Q: What does r2SCAN meta-GGA give for a (11-20) slab of RuLiO3 (R3c, no. 161)?
A: The surface energy γ is 1.3 J/m2.

Q: What does r2SCAN meta-GGA give for a (110) slab of Pd2Na2Sb (C2/c, no. 15)?
A: The surface energy γ is 0.6 J/m2.

Task: estimate the r2SCAN meta-GGA result for a (101) slab of yavapaiite-type BaZrP2O8 (O termination above O and 2 O).
Answer: surface energy γ 0.7 J/m2

Task: estimate the GGA-PBEsol result for a (210) slab of ZnLiGe (F-43m, no. 216).
Answer: surface energy γ 0.5 J/m2

Task: estimate the r2SCAN+rVV10 result for the (001) surface of La12Sn5Se28 (P1).
Answer: surface energy γ 0.7 J/m2

Q: What does r2SCAN meta-GGA give for the (120) surface of BaHgS2 (Pmc21)?
A: The surface energy γ is 0.5 J/m2.

Task: estimate the r2SCAN+rVV10 result for a (010) slab of As2TeS2 (P21/c, no. 14).
Answer: surface energy γ 0.2 J/m2

Task: estimate the r2SCAN+rVV10 result for a (0001) slab of Mg2Ca3As3 (P63/mcm, no. 193).
Answer: surface energy γ 0.7 J/m2

Q: What does r2SCAN meta-GGA give for the (10-12) surface of CoIr (P63/mmc)?
A: The surface energy γ is 2.5 J/m2.

Task: estimate the r2SCAN meta-GGA result for a (001) slab of TiHf3N2 (Amm2, no. 38).
Answer: surface energy γ 2.3 J/m2

Task: estimate the r2SCAN meta-GGA result for a (112) slab of Al3Fe4Si (I4/mmm, no. 139).
Answer: surface energy γ 1.9 J/m2

Q: What does r2SCAN+rVV10 give for the (11-20) surface of LaNiCuGa (R3m) (10.5 Å film)?
A: The surface energy γ is 1.5 J/m2.

Task: estimate the r2SCAN meta-GGA result for a (0001) slab of NbNaS2 (P63/mmc, no. 194).
Answer: surface energy γ 0.8 J/m2

Task: estimate the r2SCAN+rVV10 result for the (10-10) surface of BeWN2 (P63mc).
Answer: surface energy γ 2.8 J/m2

Q: What does r2SCAN+rVV10 give for a (310) slab of Be3ZnTe4 (P-43m, no. 215) (remark: perhaps lowered by a distortion)?
A: The surface energy γ is 0.7 J/m2.

Q: What does DFT-LDA give for a (100) slab of GaIn2Te3 (C2/m, no. 12) (6.4 Å thick layer) (remark: doubtful: it includes the strain energy of another functional's geometry)?
A: The surface energy γ is 0.6 J/m2.

Q: What does r2SCAN meta-GGA give for a (0001) slab of Sc4TiGe2Nb2N10 (P-3m1, no. 164)?
A: The surface energy γ is 0.1 J/m2.

Q: What does r2SCAN meta-GGA give for a (101) slab of CsNbP2O8 (C2/m, no. 12) (O termination above O and 2 O)?
A: The surface energy γ is 0.6 J/m2.

Q: What does HSE06 hybrid DFT give for a (11-20) slab of PtMg2Sr (R3m, no. 160) (11.5 Å thick layer) (remark: doubtful: it includes the strain energy of another functional's geometry)?
A: The surface energy γ is 0.7 J/m2.

Q: What does r2SCAN+rVV10 give for the (0001) surface of Ca4PbTe5 (R-3m)?
A: The surface energy γ is 0.5 J/m2.

Task: estimate the r2SCAN meta-GGA result for a (101) slab of TlDy2 (Pmmn, no. 59) (remark: perhaps lowered by a distortion).
Answer: surface energy γ 1.1 J/m2

Q: What does r2SCAN meta-GGA give for a (110) slab of Mn2TaB4 (Immm, no. 71)?
A: The surface energy γ is 2.5 J/m2.

Q: What does r2SCAN meta-GGA give for a (311) slab of HfBaNaSbO6 (F-43m, no. 216)?
A: The surface energy γ is 1.5 J/m2.

Task: estimate the r2SCAN meta-GGA result for a (11-20) slab of PdTe (R3m, no. 160) (Te termination above Pd).
Answer: surface energy γ 0.4 J/m2

Q: What does r2SCAN meta-GGA give for a (10-10) slab of PbCs2F6 (P-3m1, no. 164)?
A: The surface energy γ is 0.2 J/m2.

Task: estimate the r2SCAN meta-GGA result for a (001) slab of Ag2SrSi2 (I4/mmm, no. 139) (half a plane of Ag termination above Si).
Answer: surface energy γ 1.2 J/m2

Task: estimate the r2SCAN meta-GGA result for a (032) slab of Zn5Pt6Mn (Cmmm, no. 65).
Answer: surface energy γ 1.8 J/m2

Q: What does r2SCAN+rVV10 give for a (001) slab of Magnéli phase V6O11?
A: The surface energy γ is 1.3 J/m2.

Q: What does r2SCAN meta-GGA give for a (0001) slab of Hf5Si3 (P63/mcm, no. 193) (differently terminated)?
A: The surface energy γ is 2.0 J/m2.

Task: estimate the r2SCAN meta-GGA result for the (230) surface of YMg4Cu (Cmmm).
Answer: surface energy γ 1.0 J/m2

Task: estimate the r2SCAN+rVV10 result for a (103) slab of chalcopyrite SnMgAs2.
Answer: surface energy γ 0.8 J/m2

Q: What does HSE06 hybrid DFT give for the (100) surface of Sc3InN4 (Pmmn) (8.0 Å film) (remark: doubtful: it includes the strain energy of another functional's geometry)?
A: The surface energy γ is 2.7 J/m2.